DFT results

With r²SCAN+rVV10, we obtain for ZnNb4Te8 (F-43m) an energy above hull of 20 meV/atom, a cohesive energy of 4.28 eV/atom, a density of 6.91 g/cm³ and a formation energy with spin-orbit coupling of -0.523 eV/atom.
With r²SCAN + SOC, we obtain for NaSrAs (P-62m) a undoped Seebeck coefficient with scattering by density of states (900 K) of -799 μV/K.
With r²SCAN with HSE06 band edges, we obtain for the CdW/amorphous HfSiO4 interface (remark: a learned potential made the glass; doubtful) a hole barrier of 4.81 eV.
Calculations on the (110) surface of Ag2CdSiSe2S2 (C2) (top layer half a layer of Cd, then Se and, on the other side, top layer half a layer of Cd, then S) with r2SCAN yield a mean surface energy of 0.41 J/m² and a mean tensile surface stress averaged over directions of -0.1 N/m.